r²SCAN run on MnCrS2 (space group C2/m) finished: average volume per atom = 17.1 A^3/atom
Boltzmann equation in PET-MAD, on a structure that the potential relaxed and DFT didn't run on orthorhombic perovskite lanthanum scandate, temperature: 300 finished: directionally averaged lattice contribution to the thermal conductivity at 300 K (MLFF + BTE) = 4.20 W m⁻¹ K⁻¹, directionally averaged lattice thermal conductivity κL of the isotopically pure crystal at 300 K from the phonon BTE with an ML potential = 4.21 W m⁻¹ K⁻¹, average phonon linewidth as a percentage of frequency at 300 K from a BTE calculation with a machine learning potential (MLP) = 2.8 %, relative weight of the Wigner coherence term in κ_lat at 300 K (BTE with an ML interatomic potential) = 11 %, MLIP-BTE ratio of four-phonon to total scattering for heat-conducting modes at T = 300 K = 6 %, mean free path above which phonons carry half of the heat at 300 K (Boltzmann transport, machine-learned potential) = 35.9 nm